DFT results

formula	symmetry	theory	result
CuY3O6	P2/m	SevenNet-0 (machine-learned potential)	unit-cell volume 130.1 Å³; number of formula units Z 1
NdB4	P4/mbm	r2SCAN+D4	cell volume V 214.0 Å³; number of atoms in the cell 20; volume per atom 10.70 Å³
Sc2Ba2O5	P4/mmm	LAK	unit-cell volume 145.9 Å³; number of atoms in the cell 9
Sc2MgCSb	P4/mmm	optB86b-vdW	unit-cell volume (5 atoms) 89.45 Å³; volume per atom 17.89 Å³
MnCaGe	Amm2	DFT (r2SCAN)	unit-cell volume (30 atoms) 633.3 Å³
ReMoW2C4	Pmm2	DFT (r2SCAN)	unit cell volume (Z = 1) 82.08 Å³
Al2Pd6Pt5Ni3	C2	DFT (PBEsol)	cell volume (32 atoms) 442.1 Å³; volume per atom 13.82 Å³
FeCaF5	C2/c	DFT (PBE)	unit cell volume 420.8 Å³; number of atoms in the cell 28